BLYP run on SiGe (P3m1) finished: volume of the conventional unit cell = 138.4 Å³, number of formula units Z = 3
r2SCAN run on Zn2TeSe (P-4m2) finished: unit cell volume = 102.3 Å³, number of formula units Z = 1
r2SCAN run on Pt4AsN7 (R3) finished: unit cell volume (hexagonal axes) = 381.7 Å³, number of atoms in the cell = 36
r2SCAN run on Al2PuN3 (Cmc21) finished: volume of the conventional unit cell = 306.5 Å³, number of atoms in the cell = 24
r2SCAN+rVV10 run on FePt5 (Cmmm) finished: cell volume = 176.6 Å³, number of formula units Z = 2
PBEsol run on ordered Cs0.25K0.25Rb0.5NaTe (I4mm) finished: conventional cell volume (24 atoms) = 878.0 Å³, volume per atom = 36.58 Å³
r2SCAN run on RuOs2GaAlSi3 (P-1) finished: unit cell volume (Z = 6) = 680.2 Å³
MACE-MPA-0 (machine-learned potential) run on LuGa2AlO6 (R-3) finished: cell volume V (hexagonal axes) = 328.7 Å³, number of formula units Z = 3, volume per atom = 10.96 Å³
r2SCAN run on TlSb2O6 (P-31m) finished: unit cell volume (Z = 2) = 266.0 Å³
PET-OMAD-S (machine-learned potential) run on Al6PAs4Sb (R3) finished: unit cell volume (hexagonal axes, Z = 3) = 840.7 Å³
HSE06 run on Zn2SiO4-I finished: unit-cell volume (hexagonal axes) = 1579 Å³, number of formula units Z = 18
LDA run on AgGaCl2Br2 (C2/m) finished: unit cell volume (12 atoms) = 276.5 Å³, volume per atom = 23.04 Å³
r2SCAN run on LaFeGe3 (I4mm) finished: unit cell volume = 192.3 Å³, number of formula units Z = 2
r2SCAN run on BeHg3S2Se2 (R3m) finished: cell volume (hexagonal axes) = 590.6 Å³, number of formula units Z = 3, volume per atom = 24.61 Å³
r2SCAN+rVV10 run on RhIn (P4/mmm) finished: cell volume V (2 atoms) = 32.50 Å³
MS-PBEl run on ZrAuCu (P-6m2) finished: volume of the unit cell (Z = 1) = 50.29 Å³
r2SCAN run on NiZnSb (F-43m) finished: volume of the conventional unit cell (12 atoms) = 203.5 Å³
PBE+D3(BJ) run on 2H-SnS2 (P-3m1) finished: unit cell volume (Z = 1) = 67.70 Å³, volume per atom = 22.57 Å³
WC run on Ba4As (Pm-3m) finished: cell volume V = 253.0 Å³, number of atoms in the cell = 5, volume per atom = 50.60 Å³
PBE run on MgC2O4 (P21/c) finished: volume of the unit cell = 150.9 Å³, number of formula units Z = 2
r2SCAN+rVV10 run on YAsTe (P4/nmm) finished: volume of the unit cell (Z = 2) = 149.8 Å³, volume per atom = 24.96 Å³
PBEsol run on Ti2Sn (P-62m) finished: unit-cell volume (Z = 2) = 108.9 Å³
MACE-MPA-0 (machine-learned potential) run on NiZrO3 (R-3) finished: unit cell volume (hexagonal axes) = 354.7 Å³, number of atoms in the cell = 30
r2SCAN run on RbAlO2 (I-42d) finished: conventional cell volume (16 atoms) = 247.4 Å³
r2SCAN run on AgInTe2 (I41/amd) finished: unit cell volume = 437.0 Å³, number of formula units Z = 4
PET-OMAD-S+D3(BJ) (machine-learned potential) run on InBiS3 (C2/m) finished: unit-cell volume = 463.4 Å³, number of formula units Z = 4, volume per atom = 23.17 Å³
Stillinger-Weber (force field) run on Cd3Hg2SeS4 (Imm2) finished: cell volume = 509.8 Å³, number of formula units Z = 2, volume per atom = 25.49 Å³
SevenNet-l3i5 (machine-learned potential) run on Fe6AlInC2 (Fm-3m) finished: unit cell volume = 441.7 Å³, number of formula units Z = 4
PBEsol run on Ta2MoIr8Ni (P3m1) finished: unit cell volume (12 atoms) = 180.3 Å³
PBEsol run on AgLaPd2Al2 (P-3m1) finished: volume of the unit cell = 113.5 Å³, number of atoms in the cell = 6
PET-OMat-S (machine-learned potential) run on Hf2ZrSiO8 (I-4m2) finished: cell volume (Z = 2) = 293.8 Å³
CHGNet 0.3.0 (machine-learned potential) run on W3MoO12 (Pmm2) finished: unit cell volume (16 atoms) = 231.7 Å³